Calculated properties

BiInO₄ in P2/c
functional: r2SCAN + spin-orbit coupling
remark: The undoped crystal's own electrons and holes change the coefficient by 10 μV/K or more up to 10¹⁹ per cm³ at 300 K, up to 10²⁰ at 600 K and up to 10²¹ at 900 K, and the second set's often at heavier doping and lower temperature too. Those values, of which some even have their sign reversed, hang on the gap, and on giving electrons and holes the same relaxation time. r2SCAN usually makes a gap too narrow. HSE06 gives these bands a gap of 1.16 eV
intrinsic thermopower at room temperature with a scattering rate proportional to the density of states: -323 uV/K
intrinsic thermopower at 600 K with a scattering rate proportional to the density of states: -134 uV/K
intrinsic thermopower at 900 K with a scattering rate proportional to the density of states: -90 uV/K

RbAuBr₃ in C2/m
functional: HSE06 + spin-orbit coupling
intrinsic thermopower at 600 K with a scattering rate proportional to the density of states: -278 uV/K
intrinsic thermopower at 900 K with a scattering rate proportional to the density of states: -260 uV/K

Pr₂BiN in P4/nmm
functional: r2SCAN + spin-orbit coupling
remark: The undoped crystal's own electrons and holes change the coefficient by 10 μV/K or more up to 10²⁰ per cm³ at 300 K, up to 10²¹ at 600 K and up to 10²¹ at 900 K, and the second set's often at heavier doping and lower temperature too. Those values, of which some even have their sign reversed, hang on the overlap, and on giving electrons and holes the same relaxation time. r2SCAN can close a real gap. In the DFT code and without spin-orbit coupling, HSE06 gives these bands no gap
intrinsic thermopower at room temperature with a scattering rate proportional to the density of states: -7 uV/K
intrinsic thermopower at 600 K with a scattering rate proportional to the density of states: -7 uV/K
intrinsic thermopower at 900 K with a scattering rate proportional to the density of states: -9 uV/K

YRh₃Si₂ in P6/mmm
functional: r2SCAN + spin-orbit coupling
remark: The undoped crystal's own electrons and holes change the coefficient by 10 μV/K or more up to 10²¹ per cm³ at 300 K, up to 10²¹ at 600 K and up to 10²¹ at 900 K, and the second set's often at heavier doping and lower temperature too. Those values, of which some even have their sign reversed, hang on the overlap, and on giving electrons and holes the same relaxation time. HSE06 gives these bands no gap
intrinsic thermopower at room temperature with a scattering rate proportional to the density of states: -2 uV/K
intrinsic thermopower at 600 K with a scattering rate proportional to the density of states: -3 uV/K
intrinsic thermopower at 900 K with a scattering rate proportional to the density of states: -8 uV/K

skutterudite IrP₃ in Im3̄
functional: r2SCAN + spin-orbit coupling
remark: The undoped crystal's own electrons and holes change the coefficient by 10 μV/K or more up to 10¹⁸ per cm³ at 600 K and up to 10¹⁹ at 900 K, and the second set's often at heavier doping and lower temperature too. Those values hang on the gap, and on giving electrons and holes the same relaxation time. r2SCAN usually makes a gap too narrow. HSE06 gives these bands a gap of 0.78 eV
intrinsic thermopower at room temperature with a scattering rate proportional to the density of states: 564 uV/K
intrinsic thermopower at 600 K with a scattering rate proportional to the density of states: 266 uV/K
intrinsic thermopower at 900 K with a scattering rate proportional to the density of states: 177 uV/K

BaCuSi₂P₃ in P2₁/m
functional: HSE06 + spin-orbit coupling
intrinsic thermopower at 600 K with a scattering rate proportional to the density of states: -521 uV/K
intrinsic thermopower at 900 K with a scattering rate proportional to the density of states: -405 uV/K

GaGeS in R3̄m
functional: r2SCAN + spin-orbit coupling
remark: The undoped crystal's own electrons and holes change the coefficient by 10 μV/K or more up to 10¹⁸ per cm³ at 600 K and up to 10¹⁹ at 900 K, and the second set's often at heavier doping and lower temperature too. Those values, of which some even have their sign reversed, hang on the gap, and on giving electrons and holes the same relaxation time. r2SCAN usually makes a gap too narrow. HSE06 gives these bands a gap of 0.67 eV
intrinsic thermopower at room temperature with a scattering rate proportional to the density of states: -485 uV/K
intrinsic thermopower at 600 K with a scattering rate proportional to the density of states: -263 uV/K
intrinsic thermopower at 900 K with a scattering rate proportional to the density of states: -184 uV/K

BaSr₂AsN in P4/mmm
functional: r2SCAN + spin-orbit coupling
remark: The undoped crystal's own electrons and holes change the coefficient by 10 μV/K or more up to 10¹⁹ per cm³ at 300 K, up to 10²⁰ at 600 K and up to 10²⁰ at 900 K, and the second set's often at heavier doping and lower temperature too. Those values, of which some even have their sign reversed, hang on the gap, and on giving electrons and holes the same relaxation time. r2SCAN usually makes a gap too narrow. HSE06 gives these bands a gap of 0.50 eV
intrinsic thermopower at room temperature with a scattering rate proportional to the density of states: -125 uV/K
intrinsic thermopower at 600 K with a scattering rate proportional to the density of states: -95 uV/K
intrinsic thermopower at 900 K with a scattering rate proportional to the density of states: -89 uV/K